First-principles data

Within r²SCAN, Co₁₂Ge₄C (P4/mmm, #123) is found to have a cell volume (17 atoms) of 189.6 Å³. Within r²SCAN+rVV10, cinnabar-type HgSe is found to have a conventional cell volume of 156.7 Å³ and a number of atoms in the cell of 6.